* Ba$_{2}$InSi (Amm2): r2SCAN C44 17.9 GPa, C55 7.8 GPa, C66 18.6 GPa
* Rb$_{7}$EuFe$_{6}$O$_{2}$(PO$_{4}$)$_{8}$ (P-1): r2SCAN+U C11 86.7 GPa, C12 44.2 GPa, C13 27.5 GPa, C22 72.2 GPa, C23 35.5 GPa, C33 92.3 GPa
* K$_{3}$Cu$_{3}$As$_{2}$ (R-3m): r2SCAN C11 45.5 GPa, C12 13.3 GPa, C13 19.7 GPa, C33 53.2 GPa, C44 16.6 GPa, C14 -10.7 GPa
* La$_{4}$N$_{2}$SeS$_{2}$ (C2/m): r2SCAN+rVV10 C44 24.7 GPa, C55 34.4 GPa, C66 35.7 GPa, C15 -8.4 GPa, C25 -1.8 GPa, C35 10.2 GPa
* ScZrAu$_{2}$ (Pm): r2SCAN C46 1.8 GPa
* LaZn3Ge (Cmcm): r2SCAN C44 66.2 GPa, C55 59.6 GPa, C66 67.0 GPa
* AgAlP2O7 (P21/c): r2SCAN C11 220 GPa, C12 79.4 GPa, C13 76.6 GPa, C22 144 GPa, C23 74.1 GPa, C33 210 GPa
* BaMo$_{2}$O$_{3}$(PO$_{4}$)(P$_{2}$O$_{7}$) (Cc): r2SCAN+U C44 31.0 GPa, C55 48.1 GPa, C66 41.7 GPa, C15 -1.6 GPa, C25 1.0 GPa, C35 21.2 GPa
* Ca$_{2}$YScS$_{4}$ (P2/m): r2SCAN C44 68.5 GPa, C55 68.3 GPa, C66 55.1 GPa, C15 -21.0 GPa, C25 20.8 GPa, C35 0.2 GPa
* pyrite-type magnesium ditelluride: r2SCAN+rVV10 C11 77.2 GPa, C12 26.8 GPa, C44 27.3 GPa
* C25H24AgN8O3P (P1): r2SCAN+rVV10 C44 3.9 GPa, C55 4.9 GPa, C66 8.0 GPa, C14 0.1 GPa, C15 -0.8 GPa, C16 -0.6 GPa
* CrIr2Zn2 (I4/mmm): r2SCAN C11 274 GPa, C12 150 GPa, C13 173 GPa, C33 214 GPa, C44 148 GPa, C66 147 GPa
* AgCuO2 (Pmmm): r2SCAN C11 261 GPa, C12 74.9 GPa, C13 119 GPa, C22 118 GPa, C23 98.7 GPa, C33 189 GPa
* gallium selenide (C2/m): r2SCAN+rVV10 C46 -10.8 GPa
* Y3AgO6 (P-1): r2SCAN C11 235 GPa, C12 97.7 GPa, C13 114 GPa, C22 327 GPa, C23 89.2 GPa, C33 208 GPa
* Sr$_{3}$In$_{5}$ (Cmcm): r2SCAN C11 68.4 GPa, C12 22.7 GPa, C13 24.6 GPa, C22 70.1 GPa, C23 18.7 GPa, C33 64.8 GPa
* YRhSb (Pnma): r2SCAN C44 53.4 GPa, C55 48.6 GPa, C66 37.6 GPa
* Co$_{3}$Sb(PO$_{4}$)$_{4}$ (Pm): r2SCAN+U C11 126 GPa, C12 13.7 GPa, C13 35.3 GPa, C22 144 GPa, C23 9.6 GPa, C33 127 GPa
* quadruple perovskite YCu$_{3}$Mn$_{4}$O$_{12}$: r2SCAN+U C11 356 GPa, C12 152 GPa, C44 112 GPa
* Am$_{6}$ZrO$_{12}$ (R-3): r2SCAN C11 245 GPa, C12 124 GPa, C13 106 GPa, C33 265 GPa, C44 65.1 GPa, C14 -2.5 GPa
* Sr$_{2}$MnSnSe$_{5}$ (Cmc2$_{1}$): r2SCAN+rVV10 C11 86.5 GPa, C12 26.5 GPa, C13 28.2 GPa, C22 62.3 GPa, C23 31.6 GPa, C33 42.3 GPa
* LaMgB$_{3}$O$_{7}$ (Cmme): r2SCAN C44 114 GPa, C55 97.2 GPa, C66 126 GPa
* W$_{2}$Al$_{5}$ (P4/mbm): r2SCAN C11 272 GPa, C12 104 GPa, C13 56.0 GPa, C33 414 GPa, C44 63.3 GPa, C66 97.8 GPa
* SrYRh$_{6}$B$_{4}$ (Pmmm): r2SCAN C44 113 GPa, C55 101 GPa, C66 101 GPa
* tetragonal Heusler Rh$_{2}$FeSn: r2SCAN C11 283 GPa, C12 147 GPa, C13 164 GPa, C33 288 GPa, C44 97.3 GPa, C66 114 GPa
* Rb$_{2}$AgAsS$_{4}$ (P-1): r2SCAN+rVV10 C24 -1.7 GPa, C25 -2.2 GPa, C26 -6.3 GPa, C34 -0.2 GPa, C35 -4.0 GPa, C36 2.3 GPa
* Ba$_{2}$ZnGeO (P2$_{1}$/m): r2SCAN+rVV10 C11 87.1 GPa, C12 26.0 GPa, C13 34.6 GPa, C22 114 GPa, C23 24.5 GPa, C33 71.2 GPa
* Zn7Al3 (C2/m): r2SCAN C46 -0.5 GPa
* Pd$_{4}$CuGaP (P4/mmm): r2SCAN C11 228 GPa, C12 155 GPa, C13 144 GPa, C33 220 GPa, C44 51.6 GPa, C66 71.8 GPa
* Ti$_{5}$Ta$_{5}$Nb$_{2}$ (P-1): r2SCAN C45 0.9 GPa, C46 6.0 GPa, C56 2.7 GPa
* Mg$_{3}$In$_{2}$Se$_{6}$ (R3): r2SCAN+rVV10 C15 -0.1 GPa
* Pb$_{2}$B$_{2}$O$_{5}$ (P1): r2SCAN C11 83.2 GPa, C12 39.5 GPa, C13 24.2 GPa, C22 101 GPa, C23 30.2 GPa, C33 108 GPa